When a nanosheet of triclinic C₃NH₅Br (space group P1̄) (2 ML) is calculated with DFT (LDA), the cleaving energy is 0.34 J/m².
We ran rVV10 on a nanosheet of rhombohedral PbSnSe₂ (lead tin selenide) (space group R3m) (3 ML) and found that its cleaving energy is 1.22 J/m².
When a nanosheet of monoclinic ordered PtS₀.₅Se₁.₅ (space group Cm) (1 monolayer) is calculated with rVV10, the cleaving energy is 0.50 J/m².
We ran r²SCAN+D3(BJ)-ATM on a nanosheet of trigonal GaInSeTe (space group P3m1) (2 ML) and found that its cleaving energy is 0.23 J/m².
We ran rev-vdW-DF2 on a sheet of TaSnS4 (space group C2/m) (1 layer) and found that its cleaving energy is 0.38 J/m².
We ran r²SCAN+D3(BJ) on a nanosheet of monoclinic tellurium disulfide (space group C2) (2 ML) and found that its cleaving energy is 0.30 J/m².
We ran rVV10 on a nanosheet of β-technetium trichloride (2 ML) and found that its cleaving energy is 0.33 J/m².
We ran MACE-MPA-0+D3(BJ) (machine-learned potential) on a nanosheet of monoclinic uranyl metaborate (space group C2) (2 ML) and found that its cleaving energy is 0.40 J/m².